Simulation summary

pyroxene CaZnGe2O6 by r²SCAN → shear modulus 49.9 GPa, E 130 GPa, Poisson's coefficient ν 0.30, density 4.82 g/cc, K 104 GPa, universal elastic anisotropy (AU) 0.42
rhombohedral platinum nickel oxide (PtNi3O6) [R3, No. 146] by MS1 (remark: not the ground state) → maximum site-projected spin moment 1.575 μB
tetragonal TaO(PO4), hole carriers by HSE06 + SOC → S at carrier concentration 1e+18 cm⁻³ and T = 900 K 845 μV/K, S at carrier concentration 1e+19 cm⁻³ and T = 900 K 647 μV/K, S at carrier concentration 1e+20 cm⁻³ and T = 900 K 448 μV/K, S at carrier concentration 1e+21 cm⁻³ and T = 900 K 252 μV/K
BaLuGe4N7 [P63mc] by r2SCAN shifted to the HSE06 gap → direct absorption edge (α = 1 μm⁻¹) 3.30 eV, calculated absorption onset relative to the band gap 0.32 eV, direct absorption edge (α = 10 μm⁻¹) 4.92 eV, direct optical absorption coefficient α at λ = 589 nm 0.00 per μm, limiting efficiency of a 0.5-micrometre-thick solar cell based on the direct absorption spectrum 2.1 %
tetragonal intermetallic LaNiZn2Ga [P4/mmm, No. 123] by r²SCAN → average net Bader charge per La atom 1.31 e, average net Bader charge per Ni atom -0.65 e, average net Bader charge per Zn atom -0.19 e, average net Bader charge per Ga atom -0.29 e
trigonal CaTaSbO6 [P-31c, No. 163], at 300 K by r²SCAN → a-axis lattice thermal conductivity 8.0 W/m·K, b-direction phonon thermal conductivity kph 8.0 W/m·K, κ_lat (c axis) 3.2 W/m·K
ferroelectric LiTaO3 [R3c, No. 161], +1.5% biaxial strain in the (0001) plane by r²SCAN → directionally averaged lattice thermal conductivity κL at 300 K 5.084 W/m·K, lattice contribution to the thermal conductivity normal to the c axis at 300 K 4.530 W/m·K, κph ∥ c at 300 K 6.191 W/m·K, mean phonon thermal conductivity κph at 300 K, excluding phonon-isotope scattering 5.092 W/m·K [measured: unstrained LiTaO3 (R3c): thermal conductivity = 4.4 W/(m K) (298 K), thermal conductivity = 4.2 W/(m K) (single crystal)]
PbAs2O6 [P-31m] by r²SCAN → E_form -1.39 eV/atom
monoclinic intermetallic AuZn5Ga2 [Cm, No. 8] by r²SCAN → bulk resistivity times mean free path along the axis where the product is largest 16.0 ×10⁻¹⁶ Ω m²
bcc V, +0.75% uniaxial strain along [111] by LDA → electronic DOS in a window of about ±0.2 eV centered on the Fermi energy 1.713 states/eV per atom, mean Fermi velocity ⟨vF⟩ 4.149 10⁵ m/s, strain energy per atom 0.061 meV per atom, tension-positive uniaxial stress 0.338 GPa
cubic intermetallic HfAl2 [Fd-3m, No. 227] by r²SCAN (remark: metallic, and in good metals electrons carry most of the heat) → K/μ 1.20, longitudinal sound velocity vL 5.99 km s⁻¹, shear-wave speed cs 3.77 km s⁻¹, average speed of sound 4.15 km s⁻¹, θ_Debye 479 K, κph,min 1.1 W/m·K
cristobalite-like BPO4 by r²SCAN → dimensionless Fröhlich hole–LO-phonon coupling strength 4.0, dimensionless Fröhlich coupling strength for conduction electrons 1.4
monoclinic yttrium nickel germanide (Y3Ni2Ge4) [C2/m, No. 12] by r²SCAN → number of electrons in occupied 4d states per Y atom 2.0, yttrium 4d band centre (filled states only, Fermi level at zero) -2.44 eV, number of electrons in occupied 3d states per Ni atom 8.9, nickel 3d band centre (filled states only, Fermi level at zero) -1.84 eV, number of electrons in occupied 4s states per Ge atom 1.3, germanium 4s band centre (filled states only, Fermi level at zero) -8.95 eV
rhombohedral Li4VCl6F [R3m, No. 160] by r2SCAN+U → effective hole mass parallel to the ab plane 4.6 mₑ, hole eff. mass (c direction) 6.1 mₑ
monoclinic Li2SeO4·H2O [P2_1, No. 4] by r²SCAN → powder SHG coefficient 0.44 pm/V, largest second-harmonic generation d coefficient for all-parallel polarisations 1.02 pm/V, Miller coefficient 0.184 pm/V
hexagonal intermetallic Ag5Au [P-62m, No. 189] by r²SCAN → intraband plasma frequency 8.08 eV, root mean square (RMS) electron velocity on the Fermi surface 12.9 ×10⁵ m/s, λ × ρ0 9.91 ×10⁻¹⁶ Ω m², plasma frequency along the direction where it is lowest 7.92 eV, largest principal plasma frequency 8.15 eV, product of resistivity and electron mean free path along the most favourable axis 9.65 ×10⁻¹⁶ Ω m²
hexagonal Mo2Si2C [P6_3/mmc, No. 194] by r2SCAN+rVV10+SOC → E_form -0.05 eV/atom
orthorhombic Y2AlGe2Si [Pnma, No. 62] by r²SCAN → shear modulus 43 GPa, E 109 GPa
monoclinic lanthanum tungsten oxide (La5W2O12) [C2/m, No. 12] by r2SCAN+U → V/N 15.4 A^3/atom
tetragonal silver cadmium indium sulfide (AgCd2InS4) [I-42m, No. 121] by r2SCAN+D3(BJ)-ATM (remark: doubtful) → direction-averaged optical dielectric constant 5.980, direction-averaged n(0) 2.445
tetragonal intermetallic Ta5Nb4Mo [P4/mmm, No. 123] by r²SCAN → width of the hyperbolic frequency range 0.00 eV, absorptive part ε2 of the interband dielectric function averaged from 800 to 2500 nm 14
monoclinic intermetallic La8IrCu2 [C2/m, No. 12] by r²SCAN → cohesive energy with SOC 4.30 eV/atom
Ta2GaC MAX phase, C 1s XPS peak, reference: graphite, in space group 194 by r²SCAN → BE relative to EF 283.33 eV, shift in binding energy -1.07 eV, core-level binding energy shift due to initial-state effects -0.01 eV, final-state part of the XPS binding energy shift -1.06 eV
tetragonal calcium cobalt nickel phosphide (CaCoNiP2) [I-4m2, No. 119] by r²SCAN → B0 122 GPa
tetragonal LaUCd2Sb2O2 [P4mm, No. 99] by r²SCAN → energy above hull (E_hull) 94 meV per atom, atomisation energy per atom 4.50 eV/atom, density 8.09 g/cc, SOC-corrected formation energy -1.672 eV/atom
orthorhombic Ag2Ti2P2S11 [Pnma, No. 62] by r2SCAN+rVV10 → in-plane effective electron mass m*e,∥ 0.98 mₑ, electron effective mass for density of states calculations 3.2 mₑ, NC (300 K) 1.4e+20 cm^-3, ΔE to next CB 0.00 eV, effective mass of holes 1.3 mₑ, hole mass mh along the layers 0.90 mₑ
monoclinic AgGaTeSe [Cc, No. 9], substitutional fluorine on the selenium site, in the growth that favours it most by r2SCAN+rVV10 with HSE06 band edges → midgap formation energy 1.76 eV
cubic perovskite BaTiO3 by r2SCAN + SOC → ΔSO 0.018 eV, spin-splitting energy ΔE (VB) 0.00 meV, α (VB spin splitting) 0.00 eV Å, ΔSO (conduction band) 0.032 eV, conduction-band spin splitting Δc 0.00 meV
HoP [Fm-3m] by r²SCAN → average net Bader charge per Ho atom 1.78 e, average net Bader charge per P atom -1.78 e
tetragonal iron niobium molybdenum oxide (FeNbMoO6) [P4_2nm, No. 102] by r2SCAN+U shifted to the HSE06 gap → calculated absorption onset relative to the band gap 0.34 eV, direct absorption edge (α = 10 μm⁻¹) 2.69 eV, direct optical absorption coefficient α at λ = 589 nm 1.3 per μm, limiting efficiency of a 0.5-micrometre-thick solar cell based on the direct absorption spectrum 22.3 %
WSi2N4/WTe2 vdW heterojunction by r2SCAN+rVV10 → interlayer adhesion energy 19.2 meV/Å², interlayer distance 3.62 Å, interface dipole energy -0.136 eV
Ca2Ni3CuGa4 [P-4m2] by r²SCAN → volume-normalised absorption cross-section of a small spherical particle in water over 400–700 nm 25 μm²/μm³, volume-normalised absorption cross-section of a small spherical particle in water over 700–1350 nm 4.6 μm²/μm³